First-principles data

formula & symmetry & theory & remark & CBM effective mass [m₀] \\
\hline
triclinic Cu$_{2}$GaAlOSe$_{3}$ & P1 & r2SCAN+D3(BJ)-ATM & - & 0.15 \\
rhombohedral Li$_{2}$TeI$_{6}$ & R$\bar{3}$ & r2SCAN+D3(BJ) & - & 1.34 \\
orthorhombic Cd$_{3}$Hg$_{2}$Te$_{5}$ & Imm2 & r2SCAN+D3(BJ)-ATM & - & 0.04 \\
Sr4Bi2O & I4mm & r2SCAN+rVV10 & - & 0.26 \\
monoclinic Sr$_{2}$CaPuO$_{6}$ & P2$_{1}$/c & r²SCAN & - & 18.00 \\
tetragonal K$_{2}$PaF$_{6}$ & P4$_{2}$/mnm & r²SCAN & - & 11.00 \\
monoclinic YAt$_{2}$Br & C2/m & r2SCAN+rVV10 & - & 1.20 \\
rhombohedral Bi$_{2}$SnSe$_{4}$ & R$\bar{3}$m & r2SCAN+rVV10 & - & 0.20 \\
monoclinic RbPS$_{2}$ & Cc & optPBE-vdW & - & 1.79 \\
cubic CaPd$_{3}$Ti$_{4}$O$_{12}$ & Im$\bar{3}$ & r²SCAN & - & 1.50 \\
monoclinic BiCdBr & Cm & r2SCAN+rVV10 & - & 0.21 \\
GeTeBr & C2/m & r2SCAN+rVV10 & - & 0.44 \\
AlB4N5 & Imm2 & GFN1-xTB (tight binding) & - & 1.19 \\
triclinic CaMgTl$_{2}$BrCl$_{5}$ & P1 & GGA-PBEsol & doubtful & 0.45 \\
monoclinic Tl$_{2}$NpBr$_{2}$Cl$_{4}$ & C2/m & r2SCAN+rVV10 & - & 16.00 \\
monoclinic CaY$_{2}$Se$_{2}$S$_{2}$ & P2/m & r2SCAN+rVV10 & - & 0.45 \\